Formula & Symmetry & Theory & Result \\
\hline
B3 AlP & - & r²SCAN & unit cell volume 164.5 Å³; number of formula units Z 4 \\
rhombohedral Al2NP & No. 166 & MACE-MPA-0 (machine-learned potential) & conventional cell volume (hexagonal axes) 142.1 Å³; number of atoms in the cell 12 \\
Mn2FeNi6 & C2/m & GGA-PBEsol & unit cell volume 193.4 Å³; number of formula units Z 2 \\
Hf2BC & Cmcm & r²SCAN & volume of the conventional unit cell 205.4 Å³; number of formula units Z 4; volume per atom 12.84 Å³ \\
La2CoP2Se & P-6m2 & GGA-PBEsol & unit cell volume (Z = 1) 177.5 Å³ \\
hexagonal TiC & No. 187 & LDA & cell volume (2 atoms) 20.57 Å³ \\
TiPtZn & P4mm & PET-OMat-S (machine-learned potential) & cell volume 91.59 Å³; number of formula units Z 2 \\
Ga2BP2Sb & F222 & r²SCAN & conventional cell volume 468.7 Å³; number of atoms in the cell 24 \\
monoclinic Ta6Mo & No. 12 & PET-OMAD-S (machine-learned potential) & unit cell volume 242.1 Å³; number of atoms in the cell 14 \\
tetragonal Co2HfGa2 & No. 139 & MACE-MPA-0 (machine-learned potential) & unit cell volume 146.7 Å³; number of atoms in the cell 10 \\
2H-NbSe2 & - & vdW-DF-cx & volume of the unit cell (Z = 2) 134.4 Å³ \\
orthorhombic In5P2As2Sb & No. 44 & GFN1-xTB (tight binding) & unit cell volume (20 atoms) 572.2 Å³ \\
tetragonal TiCu2P & No. 141 & r²SCAN & unit-cell volume (32 atoms) 406.1 Å³ \\
orthorhombic Mg5ZnS6 & No. 65 & MACE-MPA-0 (machine-learned potential) & volume of the unit cell 421.5 Å³; number of atoms in the cell 24 \\
orthorhombic TmCrGe & No. 38 & r²SCAN & unit-cell volume 584.4 Å³; number of formula units Z 10 \\
HgCdTe2 & P63mc & GGA-PBE & cell volume (8 atoms) 292.9 Å³ \\